Pd3S4Cl2 in C2/m / r²SCAN+rVV10 / unit cell volume (Z = 2) 363.8 Å³
Sn3SeTe2 in C2/c / GGA-PBEsol / unit cell volume (24 atoms) 706.8 Å³ / volume per atom 29.45 Å³
rock-salt thorium mononitride / OFR2 / unit cell volume (8 atoms) 135.6 Å³ / volume per atom 16.95 Å³
BaZrN2 in I-42d / mBEEF / unit cell volume 311.5 Å³ / number of atoms in the cell 16
wolframite-type magnesium molybdate in P2/c / r²SCAN+rVV10 / unit cell volume 129.3 Å³ / number of formula units Z 2
CsCl-type YAu / DFT-LDA / unit cell volume 43.38 Å³ / number of atoms in the cell 2 / volume per atom 21.69 Å³
SrLaPtH5 in P-6m2 / r²SCAN / unit cell volume (16 atoms) 233.0 Å³ / volume per atom 14.56 Å³
AuP2 in C2/c / r²SCAN / unit cell volume (Z = 4) 223.6 Å³ / volume per atom 18.63 Å³
CaAgBiTe3 in R3m / r²SCAN+rVV10 / unit cell volume (hexagonal axes) 581.2 Å³ / number of formula units Z 3
Zr8Cu2FeNi in P422 / r²SCAN / unit cell volume (Z = 1) 223.9 Å³
Sc4CS2 in R-3m / r²SCAN+rVV10 / unit cell volume (hexagonal axes) 365.4 Å³ / number of formula units Z 3
NaBeAs in P-6m2 / GGA-PBEsol / unit cell volume (3 atoms) 56.62 Å³ / volume per atom 18.87 Å³
GeSSe in P3m1 / r²SCAN+D3(BJ) / unit cell volume 63.71 Å³ / number of atoms in the cell 3 / volume per atom 21.24 Å³
Mn5CoNi in R3m / r²SCAN / unit cell volume (hexagonal axes, Z = 3) 217.5 Å³ / volume per atom 10.36 Å³
cubic titanium dioxide in Fm-3m / GGA-PBEsol / unit cell volume 109.2 Å³ / number of atoms in the cell 12
GeBi2As2I2 in R-3m / r²SCAN+rVV10 / unit cell volume (hexagonal axes, 21 atoms) 630.4 Å³ / volume per atom 30.02 Å³